* HfZrGe2O8 (I-4, #82): PET-MAD-S 1.6 (machine-learned potential) unit-cell volume 249.3 Å³, number of formula units Z 2